Sc₃Ag₂Sn₄ (C2/m, monoclinic)
functional: DFT-r2SCAN
real part of the dielectric function at 633 nm: 1.8
optical dielectric constant (imaginary part, 633 nm): 23

IrRu (Pmma)
functional: PET-OMAD-S (machine-learned potential)
isotropic shear modulus μ (Hill approximation): 194.4 GPa
modulus of elasticity (Hill average): 491.6 GPa
frequency of the highest optical mode at Γ in the computed cell: 238.6 cm-1
mixing enthalpy (reference states: Ru and Ir, both in space group P63/mmc): -69.15 meV atom⁻¹
ν (Hill average): 0.264
polycrystalline P-wave velocity: 5.833 km s⁻¹

CsNaAg₂I₄ (I222, orthorhombic)
functional: r2SCAN+rVV10
mean Bader atomic volume of cesium: 38.0 Å3
mean Bader atomic volume of sodium: 11.0 Å3
mean Bader atomic volume of silver: 26.0 Å3
mean Bader atomic volume of iodine: 51.6 Å3

Al₄P₂AsSb (Amm2, orthorhombic)
functional: DFT-PBEsol
calculated smallest valence-to-conduction band gap at the same k-point: 0.562 eV